Simulation summary

Calculations on Fr2PdBr4 (I4/mmm) with DFT-r2SCAN yield a volume of the unit cell of 636.7 Å³ and a number of formula units Z of 2.
With DFT-r2SCAN, we obtain for Ta2CN (P4/mmm) a unit-cell volume (Z = 1) of 43.44 Å³ and a volume per atom of 10.86 Å³.
With DFT (LDA), we obtain for Cs3TaO8 (I-42m) a volume of the conventional unit cell (Z = 2) of 415.1 Å³.
Calculations on YCd (R-3m) with PET-OMat-S (machine-learned potential) yield a volume of the unit cell (hexagonal axes) of 158.4 Å³ and a number of formula units Z of 3.
With DFT-r2SCAN, we obtain for In4B9N13 (P-6m2) a volume of the unit cell of 908.7 Å³ and a number of formula units Z of 3.
With PET-OMat-S+D3(BJ) (machine-learned potential), we obtain for MgCd2Hg2Te5 (R3m) a cell volume V (hexagonal axes) of 1036 Å³ and a number of atoms in the cell of 30.
Calculations on Y3LuCo4 (Cm) with DFT-PBEsol yield a conventional cell volume of 301.8 Å³ and a number of atoms in the cell of 16.
With DFT-HSE06, we obtain for In2Se2S (I41md) a unit cell volume (Z = 4) of 687.4 Å³.
Calculations on SnGe (P63mc) with GFN1-xTB (tight binding) yield a cell volume of 113.2 Å³, a number of atoms in the cell of 4 and a volume per atom of 28.29 Å³.
With PET-OMat-S (machine-learned potential), we obtain for NiAg3 (P-6m2) a volume of the unit cell (4 atoms) of 64.12 Å³.
Calculations on RbYIn2Br6 (R3) with DFT-r2SCAN yield a cell volume (hexagonal axes, 30 atoms) of 1186 Å³.
With r2SCAN+rVV10, we obtain for Tl4ZnCl6 (Cc) a conventional cell volume (Z = 4) of 1258 Å³.
Calculations on FeBe2Al2 (I4/mmm) with DFT-PBE yield a volume of the unit cell (10 atoms) of 119.0 Å³.
With HISS, we obtain for Cu4TiS4 (I-42m) a cell volume of 317.2 Å³ and a number of atoms in the cell of 18.
With DFT-PBEsol, we obtain for Cs3RbF8 (Immm) a cell volume V (24 atoms) of 478.1 Å³ and a volume per atom of 19.92 Å³.
With DFT-r2SCAN, we obtain for Fe4Co8Ga3Si (Pm-3m) a unit cell volume of 180.3 Å³ and a number of atoms in the cell of 16.
With HISS, we obtain for MoBiAs (Cmc21) a unit cell volume (12 atoms) of 241.1 Å³.
With DFT-r2SCAN, we obtain for NaBeAs (P63/mmc) a volume of the conventional unit cell of 112.0 Å³ and a number of atoms in the cell of 6.
Calculations on Pt4SiP (R-3m) with DFT-PBEsol yield a cell volume V (hexagonal axes, Z = 3) of 275.5 Å³.
With rev-vdW-DF2, we obtain for InB3N2P2 (P3m1) a unit cell volume of 111.3 Å³ and a number of atoms in the cell of 8.
Calculations on CeIn (Pmmm) with DFT-r2SCAN yield a unit cell volume (Z = 1) of 57.20 Å³.
With MACE-MPA-0 (machine-learned potential), we obtain for AuAlS2 (R-3m) a unit cell volume (hexagonal axes, 12 atoms) of 238.8 Å³.
Calculations on Hg3ZnS2Se2 (Cmm2) with PET-OMat-S+D3(BJ) (machine-learned potential) yield a unit cell volume of 413.6 Å³ and a number of formula units Z of 2.
Calculations on LaNi3Cu2 (Cmmm) with DFT-HSE06 yield a unit cell volume (Z = 2) of 175.7 Å³.
With DFT-r2SCAN, we obtain for HfZrTiAl (I-4m2) a volume of the unit cell (8 atoms) of 155.8 Å³ and a volume per atom of 19.47 Å³.
With DFT-PBE, we obtain for PbVCSn (Pmm2) a unit-cell volume of 91.73 Å³ and a number of formula units Z of 1.
Calculations on NdInVN3 (Pca21) with DFT-r2SCAN yield a unit cell volume of 713.3 Å³ and a number of atoms in the cell of 48.
With DFT-r2SCAN, we obtain for Sr3AgSn2 (Pnma) a unit-cell volume (Z = 4) of 825.8 Å³.
With MS-PBEl, we obtain for Sr6Pt2Au (P-31m) a unit cell volume of 361.7 Å³, a number of atoms in the cell of 9 and a volume per atom of 40.19 Å³.
With SevenNet-l3i5 (machine-learned potential), we obtain for MnAg5Al (P4/mmm) (remark: doubtful: it relaxed to a cell whose proportions differ from the given one's by over 8%) a conventional cell volume (Z = 1) of 128.8 Å³.
With DFT-PBEsol, we obtain for In3AlP2Sb2 (Pmm2) a cell volume (8 atoms) of 226.7 Å³.
With DFT-r2SCAN, we obtain for La2RhPd3Si4 (P-4m2) a cell volume of 181.3 Å³, a number of atoms in the cell of 10 and a volume per atom of 18.13 Å³.